Simulation summary

Cs2AgCuF6 (I4/mmm) by r²SCAN -> D_calc 5.61 g/cm3, energy above the lowest-energy combination of other phases -22 meV atom⁻¹, crystal binding energy relative to isolated atoms 3.58 eV per atom